- Cd₁₆Hg₈Mg₇Se₃₂Sr [P4̄2m]: HSEsol total spin moment per formula unit 0.00 μB
- AcCuCdSe3 [Cmcm]: r2SCAN meta-GGA magnetic moment 0.00 μB/formula unit
- MnTi5N6 [C2/m]: r2SCAN meta-GGA net moment 0.00 μB/formula unit
- MgCoC4N4Se4 [I-4]: DFT (PBEsol) (remark: another spin order may be lower) magnetic moment per formula unit 3.00 μB
- intermetallic NaLi₂PdAu₂ [P4/mmm]: r2SCAN meta-GGA total spin moment 0.00 μB per formula unit
- Ce₅ZrN₆ (cerium zirconium nitride) [C2/m]: r2SCAN meta-GGA net magnetic moment 3.35 μB per formula unit
- intermetallic ScRu₂ [Fd3̄m]: r2SCAN meta-GGA (remark: the magnetic order is undecided) magnetic moment 0.30 μB per formula unit
- Ti3CBi [Cmcm]: r2SCAN meta-GGA magnetic moment 0.00 μB per formula unit
- Mn2Co3Ge [P63/mmc]: r2SCAN meta-GGA total spin moment per formula unit 12.31 μB
- CaMn₂O₅ (calcium manganese oxide) [Pmmn]: r2SCAN meta-GGA (remark: not the ground state) total spin moment per formula unit 6.0 μB
- SrMn₁₅S₁₆ (strontium manganese sulfide) [R3̄m]: HSE06 hybrid DFT magnetic moment 5.00 μB per formula unit
- intermetallic V₃Mn₄Ga [Im3̄m]: DFT (PBEsol) total spin moment 1.90 μB/formula unit
- Ca₂SnS₄ (calcium tin sulfide) [Pnma]: r2SCAN meta-GGA total magnetic moment per formula unit 0.00 Bohr magnetons
- TiNb₂C (titanium niobium carbide) [C2/m]: r2SCAN meta-GGA total magnetic moment 0.00 μB per formula unit
- intermetallic YScPt₂ [P6₃/mmc]: r2SCAN meta-GGA magnetic moment per formula unit 0.00 μB
- CuS (copper sulfide) [C2/m]: DFT (PBE) total spin moment 0.00 μB per formula unit
- InCo₂Sb (indium cobalt antimonide) [P6̄m2]: revPBE (remark: another spin order may be lower) net moment per formula unit 1.68 μB
- C₂N₂O [Pbcn]: r2SCAN meta-GGA magnetic moment 0.00 μB per formula unit
- Ba2ReCO3 [Immm]: r2SCAN meta-GGA magnetic moment 0.00 μB per formula unit
- BaTiFeAs₂ (barium titanium iron arsenide) [I4̄m2]: r2SCAN meta-GGA net magnetic moment 2.0 μB per formula unit
- intermetallic BaTiIr [P4/nmm]: r2SCAN meta-GGA magnetic moment 0.00 μB per formula unit
- AmKO₄P [Pnma]: r2SCAN meta-GGA magnetic moment 0.00 μB per formula unit
- FeGaGe (iron gallium germanide) [Fddd]: r2SCAN meta-GGA magnetic moment 0.00 μB per formula unit
- KPt₂Ge (potassium platinum germanide) [I4/mcm]: r2SCAN meta-GGA total magnetic moment 0.00 μB per formula unit
- O₆RhSbSn [Cmmm]: r2SCAN meta-GGA magnetic moment per formula unit 0.00 μB
- F₆NaP [Fm3̄m]: r2SCAN meta-GGA magnetic moment per formula unit 0.00 μB
- L12 LaSn₃: r2SCAN meta-GGA total magnetic moment 0.00 μB per formula unit
- intermetallic Co₃ZnAl₂ [P3̄m1]: r2SCAN meta-GGA (remark: the magnetic order is undecided) total magnetic moment per formula unit 0.00 μB
- Mn₃O₁₂Se₄ [P2₁/c]: r2SCAN+U+rVV10 (remark: the magnetic order is undecided) total magnetic moment per formula unit 0.00 Bohr magnetons
- TlNiF₆ (thallium nickel fluoride) [R3̄]: PBEsol+U (remark: other calculations of this phase find no net moment) net moment 1.00 μB/formula unit
- Ag₃NbSe₄ (silver niobium selenide) [P4̄3m]: r2SCAN+rVV10 total spin moment 0.00 μB/formula unit
- Cs₂YInH₆ (cesium yttrium indium hydride) [Fm3̄m]: HSE06 hybrid DFT total magnetic moment per formula unit 0.00 μB